First-principles data

orthorhombic GaAlB2P4 [Amm2, orthorhombic] by vdW-DF2 → lowest optical phonon frequency at Γ (imaginary shown as negative) 114.2 cm⁻¹
orthorhombic palladium gold germanide Pd14AuGe [Amm2, orthorhombic] by r²SCAN → mean Bader atomic volume of palladium 15.1 Å3, mean Bader atomic volume of gold 16.9 Å3, mean Bader atomic volume of germanium 13.4 Å3
tetragonal Ti3Zn2Al intermetallic [P4/mmm, tetragonal] by r²SCAN → N_3d(EF) of Ti in states/(eV·Ti atom) 0.65, N_3d(EF) of Zn in states/(eV·Zn atom) 0.013, N_3p(EF) of Al in states/(eV·Al atom) 0.11
rhombohedral zinc iridium fluoride ZnIrF6 [R-3, rhombohedral] by SevenNet-0 (machine-learned potential) → enthalpy of formation -1.7 eV/atom
tetragonal LaOCl [P4/nmm], at 600 K by r²SCAN → percentage ratio of third-order to harmonic forces under classical thermal sampling 19, percent of heat-carrying phonon scattering due to four-phonon processes 14, percentage of lattice thermal conductivity from wave-like tunnelling 8
ZrCoIn5 [P4/mmm] by r²SCAN → electric field gradient Vzz at Zr -1.59 ×10²¹ V/m², EFG asymmetry parameter η at the Zr site 0.00, magnitude of the Zr quadrupole coupling constant 6.75 MHz, highest ν_NQR(Zr) 2.03 MHz, electric field gradient Vzz at Co 0.99 ×10²¹ V/m², EFG asymmetry parameter η at the Co site 0.00
film of RhSr on amorphous ZrO2 by r2SCAN with HSE06 band edges (remark: a learned potential made the glass; doubtful) → p-type SBH 4.352 eV
orthorhombic La2Ni2Ga3Sn intermetallic [Cmmm, orthorhombic] by r²SCAN → interband contribution to ε2 at 0.5 eV 34, interband contribution to ε2 at 0.75 eV 36, interband contribution to ε2 at 1 eV 25, interband contribution to ε2 at 1.25 eV 22, interband contribution to ε2 at 1.5 eV 21, interband contribution to ε2 at 2 eV 13
rhombohedral IrSF [R3m, rhombohedral], temp. 600 K by r2SCAN+rVV10 → κ_lat (a axis) 20 W/m-K, LTC along the b-axis 20 W/m-K, lattice part of the thermal conductivity along c 1.2 W/m-K
rhombohedral gallium bismuth aluminum oxide GaBiAl2O6 [R3, rhombohedral], superlattice with 1/1 periodicity by r²SCAN → direction-averaged hole mass mh (harmonic mean) 1.723 m₀
half-Heusler ZrIrAs [F-43m] by r²SCAN → Zr phonon band center 203 cm⁻¹, Ir phonon band center 124 cm⁻¹, As phonon band center 177 cm⁻¹
tetragonal Fe2Rh5Pd intermetallic [I4/mmm, tetragonal] by r²SCAN → DOS at the Fermi level 0.73 per eV per atom
tetragonal titanium platinum germanide TiPt7Ge2 [I4/mmm, tetragonal] by r²SCAN → electric field gradient Vzz at Ti -0.94 ×10²¹ V/m², EFG asymmetry parameter η at the Ti site 0.00, magnitude of the Ti quadrupole coupling constant 5.59 MHz, highest ν_NQR(Ti) 1.20 MHz, EFG asymmetry parameter η at the Ge site 0.00
In2AlN3 [Cmc21], holes by HSE06 with spin–orbit coupling → highest power factor normalised by the relaxation time at room temperature 16 ×10¹⁰ W/(m K² s), highest power factor normalised by the relaxation time at 600 K 43 ×10¹⁰ W/(m K² s), highest power factor normalised by the relaxation time at 900 K 61 ×10¹⁰ W/(m K² s)
monoclinic vanadium titanium oxide V4TiO8 [C2/m, monoclinic] by MACE-MPA-0 (machine-learned potential) (remark: not the ground state) → lowest optical phonon frequency at Γ (imaginary shown as negative) -122.2 cm⁻¹
triclinic C20H15N3O [P-1, triclinic] by r2SCAN+rVV10 → energy separation between the two highest valence bands 0.00 eV
monoclinic strontium tin lead silicide Sr2SnPbSi [Pm, monoclinic] by HSE12s → lowest optical phonon frequency at Γ (imaginary shown as negative) 50.94 cm⁻¹
tetragonal InGa2 intermetallic [I4/mmm, tetragonal], (001) in-plane biaxial strain of +3%, no out-of-plane cell relaxation by BEEF-vdW (remark: doubtful: the k-mesh, or the interpolation on it, may be too coarse) → strain energy 7.757 meV/atom, mean in-plane stress σ∥ (positive = tensile) 1.849 GPa
MgF2(100)/LiNbO3(11-20) stack by r2SCAN+rVV10 → work of separation W_sep 1.77 J m-2, shortest nearest-neighbour distance across the interface 1.82 angstrom, interfacial dipole shift 0.623 eV
PtP2O6 [Pmna], Cl on O's site, site 8i at 0.11 0.26 0.83, in the growth that favours it most by r2SCAN with HSE06 band edges → defect formation energy at the valence band maximum (q = +1) 1.37 eV, defect formation energy at the valence band maximum (q = 0) 3.57 eV, defect formation energy at the valence band maximum (q = -1) 6.04 eV
Fm-3m Au(111) on Fm-3m CaSe(100), fit 2 by r2SCAN+rVV10 with HSE06 band edges (remark: this method failed a lab check: a barrier's change between two metals on one substrate) → n-type SBH 1.36 eV, p-type SBH 1.49 eV
orthorhombic tantalum vanadium boride TaVB4 [Immm, orthorhombic] by GGA-PBEsol → DOS near EF (about ±0.2 eV) 0.385 states/eV per atom, isotropic shear modulus μ (Hill approximation) 237.2 GPa, E_Hill 565.5 GPa, direction-averaged Drude plasma frequency 6.108 eV, ρ0λ averaged over transport directions 7.449 10⁻¹⁶ Ω m², Poisson's ratio (Hill) 0.192
triclinic C28H22CuN8O6 [P-1, triclinic] by r2SCAN+rVV10 → net spin moment 0.0 μB/atom
MgAl2Si6O16 [P1] by r2SCAN with spin–orbit coupling → r2SCAN gap with SOC 5.46 eV
Ag2In2TeSe3 [C2] by r2SCAN with spin–orbit coupling (remark: The undoped crystal's own electrons and holes change the coefficient by 10 μV/K or more up to 10¹⁸ per cm³ at 600 K and up to 10¹⁹ at 900 K, and the second set's often at heavier doping and lower temperature too. Those values, of which some even have their sign reversed, hang on the gap, and on giving electrons and holes the same relaxation time. r2SCAN usually makes a gap too narrow. HSE06 gives these bands a gap of 0.85 eV) → Seebeck coefficient S of the undoped material at room temperature -486 μV/K, Seebeck coefficient S of the undoped material at 600 K -262 μV/K, Seebeck coefficient S of the undoped material at 900 K -182 μV/K
Na2Pd3P3 [Immm] by r²SCAN → shear modulus 27 GPa, elastic modulus (E) 75 GPa
Rb10MnGa3Al6O20(OH)4 [P1] by r2SCAN+rVV10 → decomposition energy (negative if stable) 31 meV/atom
CaAu5Ge2 [Immm] by r²SCAN → electron occupation of the 5d subshell per gold atom 9.7, DOS-weighted average of E − EF over occupied Au 5d states -4.74 eV, electron occupation of the 4s subshell per germanium atom 1.6, DOS-weighted average of E − EF over occupied Ge 4s states -8.97 eV, electron occupation of the 4p subshell per germanium atom 3.2, DOS-weighted average of E − EF over occupied Ge 4p states -3.76 eV
rhombohedral silver bismuth chloride Ag6BiCl12 [R-3, rhombohedral] by HSE → largest absolute integrated magnetization in any Ag atomic sphere 0.22 μ_B, largest absolute integrated magnetization in any Cl atomic sphere 0.20 μ_B
amorphous Ba0.6Ti0.4O1.2N0.13/GaN heterojunction by dielectric-dependent PBE0 (remark: a learned potential made the glass) → calculated band gap of the dielectric 4.885 eV
monoclinic silver phosphide AgP2 (001) [P21/c, monoclinic], terminated by P over Ag by r²SCAN → unoccupied surface-state position below the conduction band edge 0.62 eV, scalar surface stress ½ Tr f (positive if tensile) 0.8 N/m
monoclinic Ba8NiPdAu2 intermetallic [P2/m, monoclinic] by r²SCAN → V/N 46 Å3/atom